First-principles data

| crystal | theory | result |
|---|---|---|
| SrNbO3(010) on an YGe3(010) substrate | r2SCAN+rVV10 | work of separation 3.06 J/m^2; shortest nearest-neighbour distance across the interface 2.35 Å; contact potential difference -0.855 eV |
| Pd3S(001) on an erbium(10-10) substrate | r2SCAN+rVV10 | work of separation 4.48 J/m^2; shortest nearest-neighbour distance across the interface 2.60 Å |